Computed values

Ta₂AlC MAX phase (P6₃/mmc), C 1s core electrons, reference: graphite, in space group 194 by r2SCAN => binding energy from the Fermi level 283.16 eV, binding energy shift -1.24 eV, initial state part of the shift -0.16 eV, screening part of the shift -1.08 eV
GdRh₂B₂C (I4/mmm), C 1s core electrons, reference: graphite, in space group 194 by r2SCAN => binding energy from the Fermi level 281.49 eV, binding energy shift -2.91 eV, initial state part of the shift -1.56 eV, screening part of the shift -1.34 eV